Computed values

We ran DFT (PBEsol) on the (110) surface of ScZrRuFe (F-43m) (8.9 Å film) and found that its net magnetic moment is 0.3 μB/atom.
When monoclinic Cu₂HgSiSeS₂Te (Cm) is calculated with SevenNet-l3i5 (machine-learned potential), the volume is 23 Å³/atom.
We ran r2SCAN meta-GGA on Ti₃SnC₂ MAX phase and found that its formation energy is -0.9 eV/atom.
When hexagonal InTaS₂ (P-6m2) is calculated with r2SCAN meta-GGA, the interband ε2 (3 eV) is 7.3 and the interband ε2 (5 eV) is 8.8.
We ran HSE06 + SOC on monoclinic Cu₂ZnSnTe₃Se (Cm) and found that its undoped Seebeck coefficient (best conducting, 300 K) is -57 μV/K, its undoped Seebeck coefficient (best conducting, 600 K) is -68 μV/K, its undoped Seebeck coefficient (best conducting, 900 K) is -65 μV/K, its undoped Seebeck coefficient (second, 300 K) is -85 μV/K, its undoped Seebeck coefficient (second, 600 K) is -54 μV/K and its undoped Seebeck coefficient (second, 900 K) is -30 μV/K.
We ran r2SCAN with HSE06 band edges on a C_O center in rhombohedral Al₃O₃N (R-3m) (remark: further charges may be stable) and found that its zero phonon line (electron capture at charge 0) is 3.44 eV, its relaxation energy (electron capture at charge 0) is 3.08 eV, its mean phonon energy (electron capture at charge 0) is 65 meV, its lower bound on the Huang Rhys factor (electron capture at charge 0) is 47.6 and its classical barrier to nonradiative capture (electron capture at charge 0) is 0.01 eV.
We ran r2SCAN+U on cubic Ba₂LaFeO₆ (Fm-3m) (T = 600 K) and found that its lattice thermal conductivity is 1.8 W/(m K), its isotopically pure lattice thermal conductivity is 1.8 W/(m K), its lattice thermal conductivity in 100 nm grains is 1.7 W/(m K), its lattice thermal diffusivity is 0.68 mm²/s, its isochoric heat capacity is 2.66 MJ/(m³ K) and its heat capacity weighted anharmonic linewidth percent of frequency is 6.3.
When a (100) slab of tetragonal ScZr₂Ni₂ (P4/mbm) (3.6 Å thick film) is calculated with r2SCAN meta-GGA, the calculated band gap is 0.0 eV.
When rhombohedral strontium hexafluoroplumbate(IV) (SrPbF₆) (R-3m) is calculated with PBEsol+U, the mean electron effective mass is 0.59 m_e.
We ran r2SCAN meta-GGA on orthorhombic YMg₂Zn₄ (Immm) and found that its resistivity times mean free path along worst axis is 28.1 ×10⁻¹⁶ Ω m².
When triclinic K₁₁Cd₂Sb₅ (P-1) is calculated with r2SCAN+rVV10, the calculated band gap is 1.0 eV.
We ran r2SCAN+U on rhombohedral Ag₂Mn(BO₃)₂ (R-3) and found that its nearest neighbours (B–O) is 1.38 Å, its nearest neighbours (Mn–O) is 1.91 Å and its nearest neighbours (Ag–O) is 2.38 Å.
When a (01-1) slab of triclinic P₄O₇Se (P-1) is calculated with r2SCAN+D4, the surface ionization energy is 6.7 eV.
We ran r2SCAN with HSE06 band edges on a Zrᵢ center in wurtsalt ZnZrN₂ (remark: further charges may be stable) and found that its unpaired electrons (charge +4) is 0.00, its unpaired electrons (charge +3) is 1, its unpaired electrons (charge +2) is 0.00, its unpaired electrons (charge +1) is 1, its unpaired electrons (charge -1) is 1 and its unpaired electrons (charge -2) is 0.00.
We ran r2SCAN meta-GGA on tetragonal CaIrZnGe₂ (I-4m2) and found that its interband ε2 (0.5 eV) is 52, its interband ε2 (0.75 eV) is 39, its interband ε2 (1 eV) is 30, its interband ε2 (1.25 eV) is 22, its interband ε2 (1.5 eV) is 14 and its interband ε2 (2 eV) is 9.3.
When hexagonal Gd₃NiAl₃Ge₂ (P-62m) is calculated with r2SCAN meta-GGA, the net magnetic moment is 2.5 μB/atom.